DFT results

Ca<sub>2</sub>SrAsBr<sub>3</sub> (P4/mmm, tetragonal) | LAK | volume of the conventional unit cell (7 atoms) 225.0 Å³ | volume per atom 32.14 Å³
GaCdSbTe (R3m, rhombohedral) | DFT-LDA | cell volume (hexagonal axes, 12 atoms) 362.4 Å³ | volume per atom 30.20 Å³
SrMg12Zn23O36 (Cm) | r²SCANh | cell volume V 1715 Å³ | number of atoms in the cell 144
YAP (yttrium orthoaluminate) | DFT (PBEsol) | unit cell volume 202.6 Å³ | number of formula units Z 4 | volume per atom 10.13 Å³
Cu<sub>2</sub>Ni (Cmcm, orthorhombic) | HSE06 hybrid DFT | cell volume V 136.8 Å³ | number of atoms in the cell 12 | volume per atom 11.40 Å³
Ru<sub>3</sub>Co (P-6m2, hexagonal) | r2SCAN meta-GGA | cell volume V 51.76 Å³ | number of atoms in the cell 4
Lu<sub>3</sub>PS<sub>3</sub> (Pm-3m, cubic) | r2SCAN meta-GGA | volume of the unit cell (Z = 1) 157.6 Å³
3R-molybdenum disulfide | CHGNet 0.3.0+D3(BJ) (machine-learned potential) | volume of the conventional unit cell (hexagonal axes, 9 atoms) 157.0 Å³ | volume per atom 17.45 Å³